First-principles data

* AgF₆NaZn₂ (P4/mmm): PET-MAD-S 1.6 (machine-learned potential) cell volume V (Z = 1) 126.0 Å³
* AgMn₇O₁₂Rh₂ (C2): PBE+U cell volume V (44 atoms) 527.1 Å³
* Mg₂S₂SeTe₂Zn₃ (Cm): PBEsol+D3(BJ) cell volume V 487.1 Å³, number of formula units Z 2
* La₃STe₂ (P3̄m1): HISS cell volume V 184.3 Å³, number of atoms in the cell 6
* Ni3GeSi5 (P-3m1): r²SCAN cell volume V (18 atoms) 241.4 Å³
* H₂Si₂C₂O (P3̄m1): r2SCAN+rVV10 cell volume V 67.06 Å³, number of atoms in the cell 7
* chalcopyrite AgGaS₂: r2SCAN+D4 cell volume V 339.5 Å³, number of atoms in the cell 16
* Al₂PdPt₃Y₂ (P3m1): r²SCAN cell volume V 149.3 Å³, number of formula units Z 1
* 1T-S₂Sn: r2SCAN+D4 cell volume V (3 atoms) 69.78 Å³
* Cu₂HfTe₄Tl₂ (C222): r2SCAN+rVV10 cell volume V 522.4 Å³, number of atoms in the cell 18
* O₈P₂SnSr (C2/m): MACE-MPA-0 (machine-learned potential) cell volume V 335.4 Å³, number of atoms in the cell 24
* MnRuSi₄ (P4/mmm): GGA-PBEsol cell volume V 80.55 Å³, number of formula units Z 1
* ordered ZnS₀.₅Se₀.₅ (P3m1): GGA-PBEsol cell volume V (4 atoms) 82.93 Å³, volume per atom 20.73 Å³
* Ce₂CuRbS₄ (Cmcm): r2SCAN+rVV10 cell volume V (Z = 4) 811.8 Å³, volume per atom 25.37 Å³
* InTa (P2₁3): r2SCAN+SOC cell volume V (8 atoms) 159.7 Å³, volume per atom 19.96 Å³
* EuS₂Zn (R3̄m): MACE-MPA-0 (machine-learned potential) cell volume V (hexagonal axes, Z = 3) 251.4 Å³